DFT results

alpha-NbO2 (I41/a) / SevenNet-l3i5 (machine-learned potential) / elastic constant C44 74.62 GPa / Poisson's ratio (Hill average) 0.363 / longitudinal speed of sound in a polycrystal 7.261 km/s / transverse speed of sound in a polycrystal 3.372 km/s / elastic Debye temperature 490.6 K; vs experiment: C44 94 GPa (low-temperature phase (distorted rutile), at low temperature), Poisson's ratio 0.319 (tetragonal, 296 K, Hill average from single-crystal constants, ultrasonic pulse), longitudinal speed of sound 7.832 km/s (tetragonal, 296 K, Hill average from single-crystal constants, ultrasonic pulse), transverse speed of sound 4.069 km/s (tetragonal, 298 K, Hill average from single-crystal constants, ultrasonic pulse), Debye temperature 596 K (low-temperature phase (distorted rutile), from elastic constants)
Fe6CoMn2Ni3 (P4mm) / PET-OMat-S (machine-learned potential) / elastic constant C44 112.8 GPa / Poisson's ratio (Hill average) 0.285 / longitudinal speed of sound in a polycrystal 5.584 km/s / transverse speed of sound in a polycrystal 3.063 km/s / elastic Debye temperature 454.7 K
hexagonal CuAuCa₂P₂ (P-6m2, no. 187) / SevenNet-0 (machine-learned potential) / elastic constant C44 19.30 GPa / Poisson's ratio (Hill average) 0.364 / longitudinal speed of sound in a polycrystal 4.372 km/s / transverse speed of sound in a polycrystal 2.019 km/s / elastic Debye temperature 249.7 K
Rb2InBiI6 (R3) / PET-OMAD-S (machine-learned potential) / elastic constant C44 7.92 GPa / Poisson's ratio (Hill average) 0.328 / longitudinal speed of sound in a polycrystal 2.084 km/s / transverse speed of sound in a polycrystal 1.055 km/s / elastic Debye temperature 97.97 K
rhombohedral AlIn₆Sb₇ (R3m, no. 160) / PET-OMat-S (machine-learned potential) / elastic constant C44 15.87 GPa / Poisson's ratio (Hill average) 0.313 / Vickers hardness (empirical estimate) 2.679 GPa / longitudinal speed of sound in a polycrystal 3.529 km/s / transverse speed of sound in a polycrystal 1.842 km/s / elastic Debye temperature 186.6 K
tetragonal InZnPt₂Sr (I-4m2, no. 119) / PET-OMAD-S (machine-learned potential) / elastic constant C44 28.73 GPa / Poisson's ratio (Hill average) 0.378 / longitudinal speed of sound in a polycrystal 3.489 km/s / transverse speed of sound in a polycrystal 1.545 km/s / elastic Debye temperature 188.2 K
rhombohedral HfZnO₃ (R-3, no. 148) / SevenNet-0 (machine-learned potential) / elastic constant C44 24.17 GPa / highest zone-centre vibration of the computed cell 634.1 cm⁻¹ / Poisson's ratio (Hill average) 0.402 / longitudinal speed of sound in a polycrystal 4.934 km/s / transverse speed of sound in a polycrystal 2.001 km/s / elastic Debye temperature 295.8 K
Sr2AsI (R-3m) / SevenNet-l3i5 (machine-learned potential) / elastic constant C44 13.05 GPa / Poisson's ratio (Hill average) 0.304 / longitudinal speed of sound in a polycrystal 3.299 km/s / transverse speed of sound in a polycrystal 1.751 km/s / elastic Debye temperature 175.4 K
rhombohedral In₂SeS (R3m, no. 160) / PET-OMat-S+D3(BJ) (machine-learned potential) / elastic constant C44 4.06 GPa / Poisson's ratio (Hill average) 0.327
KNa4I5 (I4/mmm) / PET-MAD-S 1.6+D3(BJ) (machine-learned potential) / elastic constant C44 7.59 GPa / Poisson's ratio (Hill average) 0.251 / longitudinal speed of sound in a polycrystal 2.963 km/s / transverse speed of sound in a polycrystal 1.708 km/s / elastic Debye temperature 173.5 K
tetragonal Zn₂BeMnO₄ (I-42m, no. 121) / GGA-PBEsol / elastic constant C44 73.38 GPa / largest spin moment on one atom 4.020 μB / Poisson's ratio (Hill average) 0.352 / longitudinal speed of sound in a polycrystal 6.602 km/s / transverse speed of sound in a polycrystal 3.151 km/s / elastic Debye temperature 482.1 K
TaNiCuZn (F-43m) / GGA-PBEsol / elastic constant C44 105.2 GPa / Drude plasma energy (mean over directions) 3.271 eV / resistivity times mean free path, ρλ (mean over directions) 18.18 10⁻¹⁶ Ω m² / Poisson's ratio (Hill average) 0.369